First-principles data

According to r2SCAN, AgCu4Dy in F-43m, No. 216 has a volume of the unit cell (24 atoms) of 353.0 Å³.